- Nb2MoO6 [P2/c, no. 13]: r2SCAN+U (remark: the magnetic order is undecided) total magnetic moment per formula unit 0.00 μB
- Cu2ScAlO4 [P21/m, no. 11]: DFT (r2SCAN) total magnetic moment per formula unit 0.00 μB